{"formula": "Eu3CoTa2O9", "sg": "P-3m1", "xc": "PBE+U", "conventional cell volume (15 atoms) [Å³]": 198.8, "volume per atom [Å³]": 13.25}
{"formula": "NiFe2VO6", "sg": "C2", "xc": "r2SCAN", "conventional cell volume (Z = 4) [Å³]": 393.6, "volume per atom [Å³]": 9.840}
{"formula": "BaCaZn2Sn2", "sg": "P-3m1", "xc": "HSE06", "volume of the unit cell [Å³]": 169.4, "number of formula units Z": 1}
{"formula": "BaAg2Se2", "sg": "I4/mmm", "xc": "PET-OMat-S (machine-learned potential)", "unit cell volume (Z = 2) [Å³]": 256.1}
{"formula": "MgScRh4", "sg": "F-43m", "xc": "r2SCAN", "unit-cell volume [Å³]": 383.3, "number of formula units Z": 4, "volume per atom [Å³]": 15.97}
{"formula": "Zr2Mo3WO16", "sg": "P1", "xc": "r2SCAN", "volume of the unit cell [Å³]": 287.4, "number of formula units Z": 1}
{"formula": "Na2BiAsO6", "sg": "R-3", "xc": "r2SCAN", "unit cell volume (hexagonal axes) [Å³]": 338.4, "number of atoms in the cell": 30, "volume per atom [Å³]": 11.28}
{"formula": "Ba2PbZr3O9", "sg": "C2", "xc": "PBEsol", "unit-cell volume (30 atoms) [Å³]": 438.4}